Computed values

1. ordered SnS1.5Se0.5 (P3m1), sheared by +1.5% between the [11-20] and [1-100] axes: PBE+D3 calculated minimum direct energy gap 1.017 eV
2. silver indium selenide (R-3m): r²SCAN with spin-orbit coupling signed inversion gap at the r2SCAN level (positive if normal, negative if inverted) 0.49 eV
3. (001) PtNi2 surface (Immm), 7.7 Å thick layer: PBEsol surface formation energy 2.36 J/m^2
4. TaReSi (Ima2): PBE ρ 14.47 g/cm³, energy relative to competing phases -33 meV per atom, atomization energy per atom 7.34 eV atom⁻¹, Fermi-level density of states 0.35 per eV per atom
5. zinc-blende mercury selenide, (111) biaxial strain, ε = +1.2%: PBE strain energy per atom 2.033 meV per atom, mean in-plane normal stress in the tension-positive convention 0.888 GPa
6. pyrite-type FeO2 (Pa-3): r2SCAN maximum atomic magnetic moment μ_max 1.62 Bohr magnetons, magnetization 0.00 T
7. SnPtSe4 (P-3m1), Sb on the Sn site (SbSn), 1 out of 4: rVV10 substitutional energy 0.59 eV
8. MnHf(BO3)2 (R-3), start: r²SCAN: DFT (r²SCAN) band gap of the r2SCAN starting point for G0W0 3.66 eV